La<sub>2</sub>SrO<sub>4</sub> [P3m1]
functional: r2SCAN+rVV10
unit cell volume (35 atoms): 584.2 Å³
volume per atom: 16.69 Å³

LiWO3 [C2/m]
functional: r2SCAN+U
unit cell volume (Z = 4): 226.6 Å³

ScYLi<sub>2</sub>C<sub>2</sub> [F-43m]
functional: DFT (r2SCAN)
unit cell volume: 1333 Å³
number of atoms in the cell: 96

Ta<sub>2</sub>Si<sub>4</sub>O<sub>13</sub> [P321]
functional: DFT (r2SCAN)
unit cell volume: 308.9 Å³
number of formula units Z: 1

yttrium niobate (YNbO<sub>4</sub>) [I4<sub>1</sub>/amd]
functional: r2SCAN+D3(BJ)-ATM
unit cell volume: 347.8 Å³
number of formula units Z: 4
volume per atom: 14.49 Å³

MoO<sub>3</sub>·H<sub>2</sub>O [Cc]
functional: r2SCAN+D4
unit cell volume (Z = 4): 289.5 Å³

CuPt-ordered GaAlAs2 [R3m]
functional: CHGNet 0.3.0 (machine-learned potential)
unit cell volume (hexagonal axes, 12 atoms): 283.6 Å³
volume per atom: 23.64 Å³

CaGa2S4 [I4/m]
functional: DFT (r2SCAN)
unit cell volume (Z = 2): 337.2 Å³

SnAuBa<sub>4</sub> [C2/c]
functional: DFT (r2SCAN)
unit cell volume (Z = 4): 1089 Å³

cubic zinc selenide
functional: SevenNet-0 (machine-learned potential)
unit cell volume: 189.2 Å³
number of atoms in the cell: 8

AgNa<sub>2</sub>AsO<sub>4</sub> [I-4]
functional: MACE-MPA-0 (machine-learned potential)
unit cell volume: 240.0 Å³
number of atoms in the cell: 16
volume per atom: 15.00 Å³

Ga<sub>3</sub>PtTa<sub>2</sub> [R-3m]
functional: DFT (r2SCAN)
unit cell volume (hexagonal axes, 18 atoms): 277.4 Å³